DFT results

triclinic HfZrO$_{4}$(001) [baddeleyite (001)]/Ba$_{4}$Sb$_{2}$O(001) / r²SCAN+rVV10 with HSE06 band edges / VBO (film − the substrate): -3.63 eV / CBO (film − the substrate): 0.777 eV
Pm-3m RbCaF3(100) on Cmce Ba2PdF6(100) / r²SCAN+rVV10 with HSE06 band edges / VBO (film − the substrate): -3.30 eV / CBO (film − the substrate): 1.39 eV